Q: What does HSE06 hybrid DFT give for Ca2Cu2AsBi [Amm2, no. 38]?
A: The cell volume is 272.5 Å³ and the number of formula units Z is 2.

Q: What does SevenNet-l3i5 (machine-learned potential) give for HgZnSeTe [P3m1, no. 156]?
A: The cell volume is 120.3 Å³, the number of formula units Z is 1 and the volume per atom is 30.07 Å³.

Task: estimate the r2SCAN meta-GGA result for La2Rh3Zn [R-3m, no. 166].
Answer: cell volume (hexagonal axes) 340.4 Å³ and number of atoms in the cell 18

Task: estimate the HSE06 hybrid DFT result for Ag2TiTe3 [Cmc21].
Answer: cell volume 762.6 Å³ and number of atoms in the cell 24

Q: What does PET-OMat-S (machine-learned potential) give for TaCr2CN2 [P3m1]?
A: The cell volume is 54.99 Å³ and the number of formula units Z is 1.

Task: estimate the vdW-DF3-opt1 result for CrW2 [C2/m].
Answer: cell volume (Z = 4) 173.1 Å³

Task: estimate the MEAM (force field) result for bcc Co.
Answer: cell volume 22.14 Å³ and number of atoms in the cell 2

Q: What does r2SCAN meta-GGA give for Y3InO [P63/mmc, no. 194]?
A: The cell volume (Z = 2) is 224.1 Å³.

Task: estimate the GGA-PBEsol result for PbSnSeTe [R3m, no. 160].
Answer: cell volume (hexagonal axes) 356.6 Å³ and number of atoms in the cell 12

Task: estimate the r2SCAN+rVV10 result for CdHg2Te3 [P-3m1].
Answer: cell volume 165.9 Å³, number of atoms in the cell 6 and volume per atom 27.65 Å³

Task: estimate the r2SCAN+U result for Ag3CuO4 [C2/c, no. 15].
Answer: cell volume 400.0 Å³ and number of formula units Z 4

Task: estimate the SevenNet-0 (machine-learned potential) result for AgPS [Pnma].
Answer: cell volume (12 atoms) 262.5 Å³

Q: What does r2SCAN meta-GGA give for LaMg2Pd2 [I4/mmm]?
A: The cell volume is 214.9 Å³, the number of atoms in the cell is 10 and the volume per atom is 21.49 Å³.

Q: What does rMS-RPBEl give for CsRb3Se2 [P-4m2, no. 115]?
A: The cell volume (6 atoms) is 295.9 Å³.

Q: What does rev-vdW-DF2 give for Ge2SbAlS5 [P3m1]?
A: The cell volume (Z = 1) is 184.6 Å³.

Q: What does DFT-LDA give for Sr2MgZnN [P4/mmm]?
A: The cell volume (Z = 1) is 112.2 Å³ and the volume per atom is 22.44 Å³.

Task: estimate the GGA-PBE result for CrTiNbN3 [P3m1, no. 156] (remark: doubtful).
Answer: cell volume 114.8 Å³, number of atoms in the cell 12 and volume per atom 9.566 Å³

Task: estimate the GGA-PBEsol result for VHfZrNbO8 [I-4].
Answer: cell volume (24 atoms) 255.4 Å³

Task: estimate the r2SCAN meta-GGA result for LuNbS4 [C2/c].
Answer: cell volume (Z = 4) 504.3 Å³

Task: estimate the r2SCAN+rVV10 result for Na2CuPuCl8 [P-1].
Answer: cell volume (Z = 1) 307.0 Å³

Task: estimate the r2SCAN meta-GGA result for PtSbP [P21/c, no. 14].
Answer: cell volume (12 atoms) 237.1 Å³

Q: What does PET-OMat-S (machine-learned potential) give for YNi4Sn [Cmmm]?
A: The cell volume (12 atoms) is 182.8 Å³.

Task: estimate the GGA-PBE result for Be2PN3 [Cc, no. 9].
Answer: cell volume 189.8 Å³ and number of formula units Z 4

Task: estimate the r2SCAN meta-GGA result for cubic SrTiO3 [Pm-3m, no. 221].
Answer: cell volume 59.93 Å³, number of atoms in the cell 5 and volume per atom 11.99 Å³